Calculated properties

According to r²SCAN, monoclinic MnCoGe2 in P21/m has a unit cell volume of 1229 Å³ and a number of atoms in the cell of 80.
According to HSE, orthorhombic SrAu2SnS4 in I222 has a unit cell volume of 427.8 Å³ and a number of formula units Z of 2.
According to BEEF-vdW, Ni12AlSi3 in P4/mmm has a unit cell volume (Z = 1) of 176.2 Å³.
At the r²SCAN level, monoclinic Tm2PdGe in P21/m shows a unit cell volume (8 atoms) of 174.1 Å³.
At the r²SCAN level, orthorhombic Pd8Au2Se in Imm2 shows a unit cell volume of 355.7 Å³, a number of atoms in the cell of 22 and a volume per atom of 16.17 Å³.
At the LDA level, rhombohedral ordered Hg0.5Zn0.5S in R3m shows a unit cell volume (hexagonal axes) of 260.8 Å³ and a number of atoms in the cell of 12.
According to r²SCAN, monoclinic V2Mn4Al3C3 in C2/c has a unit cell volume of 555.8 Å³ and a number of formula units Z of 4.
At the r²SCAN level, orthorhombic TaMoRuCo4Rh in Amm2 shows a unit cell volume (Z = 2) of 198.3 Å³.
According to mBEEF, trigonal Ca3N2 in P-3m1 has a unit cell volume (5 atoms) of 88.58 Å³.
At the r²SCAN level, monoclinic ZrTaCoNi3 in Cc shows a unit cell volume (24 atoms) of 315.3 Å³ and a volume per atom of 13.14 Å³.
According to SevenNet-0 (machine-learned potential), rhombohedral CsSrCaO6I in R3 has a unit cell volume (hexagonal axes, 30 atoms) of 524.2 Å³ and a volume per atom of 17.47 Å³.
At the r²SCAN level, orthorhombic Mn2CoZn in Imm2 shows a unit cell volume (Z = 2) of 103.8 Å³ and a volume per atom of 12.97 Å³.
According to PET-MAD-S 1.6 (machine-learned potential), SrCuGe in P213 has a unit cell volume (12 atoms) of 276.8 Å³.
According to r2SCAN+rVV10, rhombohedral MgScSi2Te6 in R3 has a unit cell volume (hexagonal axes, Z = 3) of 886.8 Å³ and a volume per atom of 29.56 Å³.
At the r²SCAN level, rhombohedral TlBiS2 in R-3m shows a unit cell volume (hexagonal axes, Z = 3) of 326.9 Å³ and a volume per atom of 27.24 Å³.
At the GGA-PBEsol level, Mn6RuPtC2 in P4/mmm (remark: doubtful) shows a unit cell volume of 108.7 Å³, a number of atoms in the cell of 10 and a volume per atom of 10.87 Å³.
According to r²SCAN, ZnRhF6 in R-3 has a unit cell volume (hexagonal axes) of 293.3 Å³ and a number of formula units Z of 3.
According to GGA-PBE, SiGe7 in P-43m has a unit cell volume of 186.6 Å³, a number of formula units Z of 1 and a volume per atom of 23.32 Å³.
At the r²SCAN level, tetragonal V5Ge2B in I4/mcm shows a unit cell volume (32 atoms) of 396.8 Å³.
According to r²SCAN, tetragonal Sc4Au5Al in P4/mmm has a unit cell volume (Z = 1) of 187.2 Å³.
According to HSE, tetragonal VRh2Sn in I4/mmm has a unit cell volume of 122.0 Å³ and a number of atoms in the cell of 8.
At the optB88-vdW level, ulexite (NaCaB5O6(OH)6·5H2O) shows a unit cell volume of 670.4 Å³ and a number of atoms in the cell of 80.
At the PET-OMAD-S (machine-learned potential) level, tetragonal Pb3HgSe4 in P4/mmm shows a unit cell volume of 216.5 Å³, a number of formula units Z of 1 and a volume per atom of 27.06 Å³.
According to r2SCAN+D3(BJ), tetragonal GaAl4Sb2As3 in I-4m2 has a unit cell volume of 498.5 Å³ and a number of formula units Z of 2.
At the r2SCAN+SOC level, rhombohedral BaNiSn2 in R-3m shows a unit cell volume (hexagonal axes) of 325.4 Å³ and a number of formula units Z of 3.
At the GGA-PBEsol level, tetragonal ReRh2Pt in P4mm shows a unit cell volume of 112.8 Å³ and a number of atoms in the cell of 8.
According to r²SCAN, trigonal BiInTeO6 in P312 has a unit cell volume of 124.4 Å³ and a number of atoms in the cell of 9.
At the r²SCAN level, tetragonal LaBiCo2O6 in P4mm shows a unit cell volume of 130.4 Å³ and a number of formula units Z of 1.
According to GGA-PBEsol, monoclinic La8Si7Ge in Cm has a unit cell volume of 796.3 Å³ and a number of formula units Z of 2.
According to MACE-MPA-0 (machine-learned potential), hexagonal LiCd7 in P-6m2 has a unit cell volume of 172.6 Å³, a number of atoms in the cell of 8 and a volume per atom of 21.57 Å³.
According to LDA, cubic GeCoSi in F-43m has a unit cell volume (Z = 4) of 157.5 Å³.
According to r²SCAN, monoclinic Ca2PdAu in P21/m has a unit cell volume (8 atoms) of 193.8 Å³ and a volume per atom of 24.23 Å³.